Computed values

HSE12s predicts that orthorhombic Li-Y-Al-In compound Li3Y6Al2In [#71] has a conventional cell volume of 599.0 Å³ and a number of atoms in the cell of 24.
PET-MAD-S 1.6 (machine-learned potential) predicts that MgNb2Rh3 [P4/mmm] has a volume of the conventional unit cell (Z = 1) of 92.65 Å³ and a volume per atom of 15.44 Å³.
r2SCAN gives monoclinic yttrium scandium aluminum nitride (YScAl2N4) [#12] a unit-cell volume (Z = 2) of 171.6 Å³.
mBEEF predicts that tetragonal lithium metagallate [#122] has a volume of the conventional unit cell of 170.9 Å³, a number of atoms in the cell of 16 and a volume per atom of 10.68 Å³.